DFT results

compound; space group; functional; result
In2STe2; R-3m, no. 166; rev-vdW-DF2; "conventional cell volume (hexagonal axes) 422.2 Å³; number of formula units Z 3"
GeSb2Te4; R3m, no. 160; r2SCAN+rVV10; "conventional cell volume (hexagonal axes) 653.9 Å³; number of atoms in the cell 21; volume per atom 31.14 Å³"
Ti3Pd4As4; I-42m, no. 121; DFT-r2SCAN; "conventional cell volume 407.2 Å³; number of atoms in the cell 22"
Pt2CoCu4; C2/m, no. 12; DFT-PBEsol; "conventional cell volume 175.9 Å³; number of formula units Z 2; volume per atom 12.56 Å³"
ZnHgSe2; P-4m2, no. 115; TM; "conventional cell volume 205.1 Å³; number of formula units Z 2"
B2 NbRu; -; DFT-PBE; conventional cell volume (2 atoms) 31.93 Å³
Sc2O3; C2/m, no. 12; GAM; "conventional cell volume 249.9 Å³; number of formula units Z 4"
Hf3SiO8; Immm, no. 71; DFT-PBEsol; conventional cell volume (Z = 2) 272.2 Å³